First-principles data

Ba4VN4 [P-1]; r2SCAN meta-GGA; volume: 22.8 Å3/atom
Ag2Cu2Te3I2 [P-3m1]; r2SCAN+rVV10; net magnetization: 0.00 Bohr magnetons per atom
Ag2NiTi2S6 [P-31m]; r2SCAN meta-GGA; Vzz at the Ti nucleus: -0.29 ×10²¹ V/m²; asymmetry parameter η of the Ti EFG tensor: 0.00; Ti quadrupolar coupling constant CQ (absolute value): 1.71 MHz; highest pure quadrupole resonance frequency of titanium: 0.366 MHz; Vzz at the S nucleus: 3.59 ×10²¹ V/m²; asymmetry parameter η of the S EFG tensor: 0.75
cubic ordered Sr0.25Ca0.75O [Pm-3m], lithium at the strontium position (Li_Sr), under the most favorable growth conditions for the defect; r2SCAN with HSE06 band edges (remark: further charges may be stable); formation energy for EF in the middle of the band gap: -0.25 eV
Li5CoF8 [Cmmm]; r2SCAN+U; convex hull distance ΔE_hull: 30 meV/atom; volumetric mass density: 3.08 g/cm³
orthorhombic Sc6Ir5Al [Immm]; r2SCAN meta-GGA; CIELAB lightness L*: 74; CIE a*: 7; color parameter b*: 16; C*: 17
orthorhombic Sc6RhZn5 [Cmmm]; r2SCAN meta-GGA; ρλ product along the least favorable axis: 20.0 ×10⁻¹⁶ Ω m²
tetragonal Ga2AlSb3 [I-4m2], antisite antimony on the aluminum sublattice (Sb_Al); r2SCAN+rVV10 with HSE06 band edges; (+2/+1) double donor level above the valence band: 0.33 eV; (+2/+1) double donor level below the conduction band: 0.85 eV; (+1/0) donor level above the valence band: 0.75 eV; (+1/0) donor level below the conduction band: 0.43 eV